Calculated properties

With r2SCAN+D3(BJ), we obtain for Cu2SiCl6 (space group R3) a cell volume V (hexagonal axes) of 552.2 Å³ and a number of formula units Z of 3.
Calculations on Cs2GeF2Br4 (space group I4/mmm, no. 139) with PET-MAD-S 1.6 (machine-learned potential) yield a conventional cell volume of 584.2 Å³ and a number of formula units Z of 2.
With DFT (r2SCAN), we obtain for ScMgCuHg (space group F-43m) a unit cell volume (Z = 4) of 292.0 Å³.
With DFT (r2SCAN), we obtain for orthorhombic CdSnO3 a unit-cell volume (Z = 4) of 242.4 Å³ and a volume per atom of 12.12 Å³.
With HSE06+D3, we obtain for defect chalcopyrite HgGa2Se4 (space group I-4) a conventional cell volume of 345.7 Å³, a number of formula units Z of 2 and a volume per atom of 24.69 Å³.
Calculations on clausthalite (PbSe) with r2SCAN+rVV10 yield a volume of the conventional unit cell (8 atoms) of 230.8 Å³.
Calculations on ZnHg3S2Te2 (space group R3m, no. 160) with r2SCAN+rVV10 yield a unit-cell volume (hexagonal axes, 24 atoms) of 681.4 Å³ and a volume per atom of 28.39 Å³.
Calculations on Fe3Co2Ir3 (space group Pmmm, no. 47) with DFT (r2SCAN) yield a unit cell volume (Z = 1) of 104.4 Å³ and a volume per atom of 13.05 Å³.